First-principles data

Pb2InI5 (space group #156)
functional: HSE06 with spin-orbit coupling
share of the valence edge's spins on one axis in HSE06: 50 %
spin splitting at the valence edge in HSE06: 84 meV
Rashba coefficient of the valence edge in HSE06: 0.52 eV Å
overall share of the valence edge's spins on one axis in HSE06: 50 %
valley splitting of the valence edge in HSE06: 0.000 meV